{"compound": "Cs2Sn(PO4)2", "space_group": "No. 147", "method": "r²SCAN", "electrons per atom (filled shells, Cs 5p)": 5.9, "band centre from the valence band top (filled shells, Cs 5p) [eV]": -6.18, "electrons per atom (filled shells, Sn 5s)": 0.6, "band centre from the valence band top (filled shells, Sn 5s) [eV]": -8.19, "electrons per atom (filled shells, Sn 5p)": 0.9, "band centre from the valence band top (filled shells, Sn 5p) [eV]": -5.66}
{"compound": "BaTaH7", "space_group": "No. 4", "method": "r²SCAN", "electrons per atom (filled shells, Ba 5p)": 6.0, "band centre from the valence band top (filled shells, Ba 5p) [eV]": -12.73, "electrons per atom (filled shells, Ta 5d)": 4.0, "band centre from the valence band top (filled shells, Ta 5d) [eV]": -3.36, "electrons per atom (filled shells, H 1s)": 1.2, "band centre from the valence band top (filled shells, H 1s) [eV]": -3.50}
{"compound": "CoHC5O4", "space_group": "No. 12", "method": "r²SCAN", "electrons per atom (filled shells, O 2p)": 4.7, "band centre from the valence band top (filled shells, O 2p) [eV]": -4.94}
{"compound": "BaAg3Si2", "space_group": "No. 12", "method": "r²SCAN", "electrons per atom (filled shells, Ba 5p)": 6.0, "band centre from the Fermi level (filled shells, Ba 5p) [eV]": -13.43, "electrons per atom (filled shells, Ag 4d)": 9.8, "band centre from the Fermi level (filled shells, Ag 4d) [eV]": -5.08, "electrons per atom (filled shells, Si 3p)": 3.5, "band centre from the Fermi level (filled shells, Si 3p) [eV]": -2.62}
{"compound": "EuYSi4N7", "space_group": "No. 186", "method": "r²SCAN", "electrons per atom (filled shells, Si 3p)": 1.1, "band centre from the valence band top (filled shells, Si 3p) [eV]": -7.40, "electrons per atom (filled shells, N 2p)": 4.4, "band centre from the valence band top (filled shells, N 2p) [eV]": -5.72}
{"compound": "C12H8FeMoN2O4", "space_group": "No. 11", "method": "r2SCAN+rVV10", "electrons per atom (filled shells, N 2p)": 3.3, "band centre from the valence band top (filled shells, N 2p) [eV]": -6.17, "electrons per atom (filled shells, H 1s)": 0.6, "band centre from the valence band top (filled shells, H 1s) [eV]": -7.49, "electrons per atom (filled shells, Fe 3d)": 6.0, "band centre from the valence band top (filled shells, Fe 3d) [eV]": -3.91}
{"compound": "Fe3O4F2", "space_group": "No. 12", "method": "r2SCAN+U", "electrons per atom (filled shells, Fe 3d)": 5.6, "band centre from the valence band top (filled shells, Fe 3d) [eV]": -6.04, "electrons per atom (filled shells, O 2p)": 5.1, "band centre from the valence band top (filled shells, O 2p) [eV]": -2.88, "electrons per atom (filled shells, F 2p)": 5.7, "band centre from the valence band top (filled shells, F 2p) [eV]": -5.14}
{"compound": "Ag5Sb4", "space_group": "No. 139", "method": "r²SCAN", "electrons per atom (filled shells, Ag 4d)": 9.8, "band centre from the Fermi level (filled shells, Ag 4d) [eV]": -5.03, "electrons per atom (filled shells, Sb 5s)": 1.9, "band centre from the Fermi level (filled shells, Sb 5s) [eV]": -9.07, "electrons per atom (filled shells, Sb 5p)": 3.5, "band centre from the Fermi level (filled shells, Sb 5p) [eV]": -3.12}
{"compound": "MgAgGa2", "space_group": "P4/mmm", "method": "r²SCAN", "electrons per atom (filled shells, Ag 4d)": 9.8, "band centre from the Fermi level (filled shells, Ag 4d) [eV]": -5.54, "electrons per atom (filled shells, Ga 4s)": 1.4, "band centre from the Fermi level (filled shells, Ga 4s) [eV]": -6.13, "electrons per atom (filled shells, Ga 4p)": 2.5, "band centre from the Fermi level (filled shells, Ga 4p) [eV]": -3.61}
{"compound": "La3ReO8", "space_group": "No. 63", "method": "r²SCAN", "electrons per atom (filled shells, O 2p)": 4.7, "band centre from the valence band top (filled shells, O 2p) [eV]": -1.92}
{"compound": "Ca2CuSn2", "space_group": "No. 12", "method": "r²SCAN", "electrons per atom (filled shells, Cu 3d)": 9.8, "band centre from the Fermi level (filled shells, Cu 3d) [eV]": -3.01, "electrons per atom (filled shells, Sn 5s)": 1.6, "band centre from the Fermi level (filled shells, Sn 5s) [eV]": -7.30, "electrons per atom (filled shells, Sn 5p)": 3.7, "band centre from the Fermi level (filled shells, Sn 5p) [eV]": -2.08}
{"compound": "BaRh3Ge2", "space_group": "Imma", "method": "r²SCAN", "electrons per atom (filled shells, Ge 4p)": 2.8, "band centre from the Fermi level (filled shells, Ge 4p) [eV]": -3.65}
{"compound": "V5WAl2", "space_group": "No. 55", "method": "r²SCAN", "electrons per atom (filled shells, V 3d)": 4.0, "band centre from the Fermi level (filled shells, V 3d) [eV]": -1.58, "electrons per atom (filled shells, W 5d)": 5.1, "band centre from the Fermi level (filled shells, W 5d) [eV]": -2.36, "electrons per atom (filled shells, Al 3p)": 2.6, "band centre from the Fermi level (filled shells, Al 3p) [eV]": -2.92}
{"compound": "Rb3Ca2PuO6", "space_group": "No. 12", "method": "r2SCAN+U", "electrons per atom (filled shells, Rb 4p)": 5.9, "band centre from the valence band top (filled shells, Rb 4p) [eV]": -10.61, "electrons per atom (filled shells, Pu 6d)": 1.6, "band centre from the valence band top (filled shells, Pu 6d) [eV]": -2.70, "electrons per atom (filled shells, Pu 5f)": 4.6, "band centre from the valence band top (filled shells, Pu 5f) [eV]": -1.46}
{"compound": "K2Pd3S4", "space_group": "No. 70", "method": "r²SCAN", "electrons per atom (filled shells, K 3p)": 6.0, "band centre from the valence band top (filled shells, K 3p) [eV]": -14.08, "electrons per atom (filled shells, Pd 4d)": 8.9, "band centre from the valence band top (filled shells, Pd 4d) [eV]": -2.59, "electrons per atom (filled shells, S 3p)": 4.6, "band centre from the valence band top (filled shells, S 3p) [eV]": -2.98}
{"compound": "RhPtZn4Ge2", "space_group": "P-6m2", "method": "r²SCAN", "electrons per atom (filled shells, Rh 4d)": 8.6, "band centre from the Fermi level (filled shells, Rh 4d) [eV]": -3.26, "electrons per atom (filled shells, Pt 5d)": 9.1, "band centre from the Fermi level (filled shells, Pt 5d) [eV]": -4.65, "electrons per atom (filled shells, Zn 3d)": 10, "band centre from the Fermi level (filled shells, Zn 3d) [eV]": -7.86}
{"compound": "Ca3NiIn3Ge2", "space_group": "No. 189", "method": "r²SCAN", "electrons per atom (filled shells, Ge 4s)": 1.5, "band centre from the Fermi level (filled shells, Ge 4s) [eV]": -8.13, "electrons per atom (filled shells, Ge 4p)": 3.6, "band centre from the Fermi level (filled shells, Ge 4p) [eV]": -1.95}
{"compound": "GaTa2V2Se8", "space_group": "No. 44", "method": "r²SCAN", "electrons per atom (filled shells, Ga 4s)": 1.1, "band centre from the valence band top (filled shells, Ga 4s) [eV]": -7.82, "electrons per atom (filled shells, Ga 4p)": 1.7, "electrons per atom (filled shells, Ta 5d)": 3.8, "electrons per atom (filled shells, V 3d)": 3.8, "band centre from the valence band top (filled shells, V 3d) [eV]": -1.53}
{"compound": "TiVAs", "space_group": "Pnma", "method": "r²SCAN", "electrons per atom (filled shells, Ti 3d)": 3.1, "band centre from the Fermi level (filled shells, Ti 3d) [eV]": -2.15, "electrons per atom (filled shells, V 3d)": 4.1, "band centre from the Fermi level (filled shells, V 3d) [eV]": -1.95, "electrons per atom (filled shells, As 4s)": 1.5, "band centre from the Fermi level (filled shells, As 4s) [eV]": -12.56}
{"compound": "C8H9IO2", "space_group": "Cmc21", "method": "r2SCAN+rVV10", "electrons per atom (filled shells, I 5p)": 4.9, "band centre from the valence band top (filled shells, I 5p) [eV]": -1.71}
{"compound": "NbRuGa", "space_group": "No. 194", "method": "r²SCAN", "electrons per atom (filled shells, Nb 4d)": 4.1, "band centre from the Fermi level (filled shells, Nb 4d) [eV]": -2.52, "electrons per atom (filled shells, Ru 4d)": 7.4, "band centre from the Fermi level (filled shells, Ru 4d) [eV]": -2.26, "electrons per atom (filled shells, Ga 4s)": 1.0, "band centre from the Fermi level (filled shells, Ga 4s) [eV]": -7.38}
{"compound": "Hf3TiSb2P2", "space_group": "No. 156", "method": "r²SCAN", "electrons per atom (filled shells, Hf 5d)": 3.2, "band centre from the Fermi level (filled shells, Hf 5d) [eV]": -3.13, "electrons per atom (filled shells, Ti 3d)": 3.0, "band centre from the Fermi level (filled shells, Ti 3d) [eV]": -2.20, "electrons per atom (filled shells, Sb 5s)": 1.5, "band centre from the Fermi level (filled shells, Sb 5s) [eV]": -9.90}
{"compound": "Ba2InTiO6", "space_group": "No. 225", "method": "r²SCAN", "electrons per atom (filled shells, Ba 5p)": 5.9, "band centre from the Fermi level (filled shells, Ba 5p) [eV]": -10.27, "electrons per atom (filled shells, In 5s)": 0.5, "band centre from the Fermi level (filled shells, In 5s) [eV]": -5.11, "electrons per atom (filled shells, In 5p)": 0.7, "band centre from the Fermi level (filled shells, In 5p) [eV]": -3.16}
{"compound": "Ba2CrF6", "space_group": "No. 64", "method": "r2SCAN+U", "electrons per atom (filled shells, Ba 5p)": 5.9, "band centre from the valence band top (filled shells, Ba 5p) [eV]": -12.94, "electrons per atom (filled shells, Cr 3d)": 4.3, "band centre from the valence band top (filled shells, Cr 3d) [eV]": -1.83, "electrons per atom (filled shells, F 2p)": 5.7, "band centre from the valence band top (filled shells, F 2p) [eV]": -5.69}
{"compound": "Ba2Mg5Sn3", "space_group": "No. 72", "method": "r²SCAN", "electrons per atom (filled shells, Ba 5p)": 6.0, "band centre from the Fermi level (filled shells, Ba 5p) [eV]": -14.12, "electrons per atom (filled shells, Sn 5s)": 1.7, "band centre from the Fermi level (filled shells, Sn 5s) [eV]": -7.33, "electrons per atom (filled shells, Sn 5p)": 4.2, "band centre from the Fermi level (filled shells, Sn 5p) [eV]": -2.05}
{"compound": "Hf6CoZn2", "space_group": "No. 189", "method": "r²SCAN", "electrons per atom (filled shells, Hf 5d)": 3.2, "band centre from the Fermi level (filled shells, Hf 5d) [eV]": -1.65, "electrons per atom (filled shells, Co 3d)": 7.9, "band centre from the Fermi level (filled shells, Co 3d) [eV]": -2.15, "electrons per atom (filled shells, Zn 3d)": 9.9, "band centre from the Fermi level (filled shells, Zn 3d) [eV]": -7.00}
{"compound": "Y2Pt2Bi", "space_group": "No. 127", "method": "r²SCAN", "electrons per atom (filled shells, Bi 6p)": 3.4, "band centre from the Fermi level (filled shells, Bi 6p) [eV]": -3.14}
{"compound": "Sr2Pt3AgSi4", "space_group": "No. 115", "method": "r²SCAN", "electrons per atom (filled shells, Pt 5d)": 9.0, "band centre from the Fermi level (filled shells, Pt 5d) [eV]": -4.08, "electrons per atom (filled shells, Ag 4d)": 9.7, "band centre from the Fermi level (filled shells, Ag 4d) [eV]": -5.69, "electrons per atom (filled shells, Si 3p)": 3.1, "band centre from the Fermi level (filled shells, Si 3p) [eV]": -3.47}
{"compound": "Mg4Rh2GaAl", "space_group": "No. 187", "method": "r²SCAN", "electrons per atom (filled shells, Al 3p)": 2.7, "band centre from the Fermi level (filled shells, Al 3p) [eV]": -2.82}
{"compound": "La2NiGe3", "space_group": "No. 69", "method": "r²SCAN", "electrons per atom (filled shells, Ge 4s)": 1.3, "band centre from the Fermi level (filled shells, Ge 4s) [eV]": -8.79, "electrons per atom (filled shells, Ge 4p)": 2.9, "band centre from the Fermi level (filled shells, Ge 4p) [eV]": -2.83}
{"compound": "CsGa3(SeO3)2F6", "space_group": "P63mc", "method": "r²SCAN", "electrons per atom (filled shells, Se 4p)": 2.1, "band centre from the valence band top (filled shells, Se 4p) [eV]": -3.92, "electrons per atom (filled shells, O 2p)": 4.9, "band centre from the valence band top (filled shells, O 2p) [eV]": -1.95, "electrons per atom (filled shells, F 2p)": 5.6, "band centre from the valence band top (filled shells, F 2p) [eV]": -3.29}
{"compound": "Cs4CaU3O12", "space_group": "No. 229", "method": "r²SCAN", "electrons per atom (filled shells, O 2p)": 4.7, "band centre from the valence band top (filled shells, O 2p) [eV]": -1.85}